Q: What does r²SCAN give for cubic Co1 Ir1 Nb1 Ru1 (No. 216)?
A: The volume of the unit cell (Z = 4) is 232.3 Å³.

Q: What does LAK give for rutile ZnF₂?
A: The cell volume (Z = 2) is 70.38 Å³ and the volume per atom is 11.73 Å³.

Task: estimate the r²SCAN+D3(BJ)-ATM result for trigonal Li4 Na2 O6 U1 (No. 164).
Answer: volume of the unit cell (13 atoms) 168.0 Å³

Q: What does PBEsol give for tetragonal Fe1 Sn2 (No. 140) (remark: not the ground state)?
A: The volume of the unit cell is 217.4 Å³, the number of atoms in the cell is 12 and the volume per atom is 18.12 Å³.

Task: estimate the PBEsol result for tetragonal Cd1 O4 Rb2 Zr1 (No. 82).
Answer: cell volume V (16 atoms) 315.9 Å³

Task: estimate the r²SCAN+rVV10 result for orthorhombic C₆H₇BrClN (No. 29).
Answer: cell volume V (Z = 4) 730.9 Å³

Q: What does PBEsol give for TiAl3-type VPt₃?
A: The volume of the unit cell (8 atoms) is 115.2 Å³.

Task: estimate the r²SCAN+D4 result for triclinic As1 Cl1 F6 (No. 1).
Answer: unit-cell volume 128.5 Å³ and number of atoms in the cell 8

Q: What does r²SCAN+rVV10 give for monoclinic Ca2 O6 Pb1 Sn1 (No. 14)?
A: The unit cell volume (20 atoms) is 257.9 Å³ and the volume per atom is 12.89 Å³.

Task: estimate the SevenNet-l3i5 (machine-learned potential) result for rhombohedral S1 Se3 Sn5 Te1 (No. 160).
Answer: unit cell volume (hexagonal axes) 853.5 Å³, number of formula units Z 3 and volume per atom 28.45 Å³

Q: What does r²SCAN give for rhombohedral Cd1 In15 O24 (No. 148)?
A: The cell volume (hexagonal axes) is 1580 Å³ and the number of formula units Z is 3.

Q: What does r²SCAN give for YInF6 (Fm-3m)?
A: The volume of the conventional unit cell (Z = 4) is 611.4 Å³.